[DFT-r2SCAN] Ca5Ge3O11 (space group P-1), (001) surface, ending in half a plane of Ca over O, from the bulk band edges: surface ionization potential = 4.03 eV
[rMS-RPBEl] BaCrO4 (space group Pnma), (100) surface, 13.5 Å film: surface ionization potential = 5.49 eV
[DFT-HSE06] MgCdZn2Se4 (110) surface (space group No. 121), Zn2Se2-terminated, with MgCdSe2 beneath, from the bulk band edges: surface ionization potential = 6.59 eV
[DFT-r2SCAN] SnAt2, 2D form, 180°-twisted bilayer, At-on-At stacking: ionization potential = 5.39 eV
[DFT-r2SCAN] chalcopyrite-type LiPN2 (110) surface, N-terminated, with LiP beneath, from the bulk band edges: surface ionization potential = 6.82 eV
[r2SCAN+rVV10] KCdGeAs2 (110) surface (space group No. 2), Cd-terminated, with As beneath, from the bulk band edges: surface ionization potential = 3.90 eV
[r2SCAN+rVV10] Ca4P2O (100) surface (space group No. 122): surface ionization potential = 3.80 eV
[DFT-r2SCAN] Ba4IrO6 (11-20) surface (space group No. 167): surface ionization potential = 2.00 eV
[DFT-HSE06] SrAg2MnV2O8 (001) surface (space group No. 15), terminated by a half layer of SrO2, with V, O, AgO, O, Mn, O, AgO, O, V, SrO2 and V beneath, from the bulk band edges: surface ionization potential = 5.22 eV
[DFT-r2SCAN] Ti2GeO6 (001) surface (space group No. 136), 4.4 Å thick: surface ionization potential = 5.27 eV
[DFT-r2SCAN] K2NiO2, (110) thin film, with a thickness of about 11 Å: ionization potential = 4.30 eV
[DFT-PBEsol] silver aluminum diselenide (101) surface (space group No. 84), 17.2 Å thick: surface ionization potential = 5.88 eV
[DFT-HSE06] Tutton salt Rb2Mn(SO4)2·6H2O (001) surface, terminated by H (out of OH2), with a half layer of H, OH (out of OH2) and 2 O beneath, from the bulk band edges: surface ionization potential = 6.21 eV
[DFT-r2SCAN] Sn4(C2O4)(PO4)2 (010) surface (space group No. 14), terminated by O (out of CO), with Sn, O (out of SnO), O, P, O, Sn (out of SnO), C (out of CO), 4 O, CO, Sn, SnO, O, O, P, P, O, O, SnO, Sn, CO and 4 O beneath, from the bulk band edges: surface ionization potential = 6.17 eV
[DFT-HSE06] Sr3ZnO4 (201) surface (space group No. 65), O-terminated, with Sr3ZnO2 beneath, from the bulk band edges: surface ionization potential = 5.14 eV
[DFT-r2SCAN] aluminium selenite (10-10) surface (space group No. 176), O-terminated, with Se and 2 O beneath, from the bulk band edges: surface ionization potential = 8.30 eV
[DFT-r2SCAN] SrLaO2(O2) (space group No. 8), (110)-oriented surface, O-terminated, with O and Sr beneath, from the bulk band edges: surface ionization potential = 4.94 eV
[r2SCAN+rVV10] Ca3As4 (101) surface (space group No. 43), As-terminated, with As and 2 Ca beneath, from the bulk band edges: surface ionization potential = 4.04 eV
[r2SCAN+rVV10] ordered Hg0.5Cd0.5S (110) surface (space group No. 33), CdS-terminated, with CdS beneath, from the bulk band edges: surface ionization potential = 5.92 eV
[DFT-HSE06] LiRhF6 (10-14) surface (space group No. 148), F-terminated, with F beneath, from the bulk band edges: surface ionization potential = 10.60 eV
[DFT-HSE06] Bi2Se3 (space group P21/m), (100) surface, ending in Se over BiSe, from the bulk band edges: surface ionization potential = 5.80 eV
[DFT-HSE06] ilmenite-type manganese metagermanate (0001) surface, Mn-terminated, with 3 O beneath, from the bulk band edges: surface ionization potential = 5.04 eV
[DFT-HSE06] SrNi2(AsO4)2 (space group R-3), (0001) surface, ending in half a plane of Sr over O, from the bulk band edges: surface ionization potential = 6.55 eV
[r2SCAN+U] SrFe2(P2O7)2 (001) surface (space group No. 2), terminated by a half layer of SrFe, with O beneath, from the bulk band edges: surface ionization potential = 6.44 eV